DFT results

crystal; space group; functional; resistivity times mean free path along worst axis [×10⁻¹⁶ Ω m²]
Y3Sc3CuTe2; P-62m; r2SCAN; 55.7